First-principles data

Within r²SCAN, YMg<sub>2</sub>Co (P-1, #2) is found to have an elastic constant (C45) of -4.3 GPa, an elastic constant (C46) of -0.4 GPa and an elastic constant (C56) of -2.6 GPa.
Within r²SCAN, Y<sub>2</sub>ScCu<sub>6</sub> (P6/mmm, #191) is found to have an elastic constant (C11) of 147 GPa, an elastic constant (C12) of 103 GPa, an elastic constant (C13) of 64.4 GPa, an elastic constant (C33) of 96.5 GPa and an elastic constant (C44) of 17.8 GPa.
Within r²SCAN, FePdPt<sub>4</sub> (P4/mmm, #123) is found to have an elastic constant (C11) of 398 GPa, an elastic constant (C12) of 131 GPa, an elastic constant (C13) of 188 GPa, an elastic constant (C33) of 312 GPa, an elastic constant (C44) of 81.9 GPa and an elastic constant (C66) of 36.9 GPa.
Within r²SCAN, FeTiTe (F-43m, #216) is found to have an elastic constant (C11) of 302 GPa, an elastic constant (C12) of 85.6 GPa and an elastic constant (C44) of 69.6 GPa.
Within r²SCAN, Fe<sub>2</sub>Rh<sub>9</sub>Ir (P4/mmm, #123) is found to have an elastic constant (C11) of 398 GPa, an elastic constant (C12) of 198 GPa, an elastic constant (C13) of 193 GPa, an elastic constant (C33) of 384 GPa, an elastic constant (C44) of 177 GPa and an elastic constant (C66) of 177 GPa.
Ba<sub>2</sub>Au<sub>3</sub>Si (Pmm2, #25) was studied in r²SCAN, where its elastic constant (C44) equals 17.2 GPa, its elastic constant (C55) equals 19.1 GPa and its elastic constant (C66) equals 17.6 GPa.
Within r2SCAN+rVV10, InTa2Se4 (Imm2) is found to have an elastic constant (C11) of 140 GPa, an elastic constant (C12) of 14.9 GPa, an elastic constant (C13) of 38.7 GPa, an elastic constant (C22) of 69.1 GPa, an elastic constant (C23) of 12.6 GPa and an elastic constant (C33) of 137 GPa.
Sc<sub>3</sub>Ga<sub>5</sub> (Pnma, #62) was studied in r²SCAN, where its elastic constant (C11) equals 120 GPa, its elastic constant (C12) equals 48.3 GPa, its elastic constant (C13) equals 86.5 GPa, its elastic constant (C22) equals 170 GPa, its elastic constant (C23) equals 49.1 GPa and its elastic constant (C33) equals 121 GPa.